Calculated properties

Q: What does PET-OMat-S (machine-learned potential) give for cadmium chromium telluride (CdCrTe2) (space group R3m, rhombohedral)?
A: The cell volume V (hexagonal axes) is 398.0 Å³ and the number of formula units Z is 3.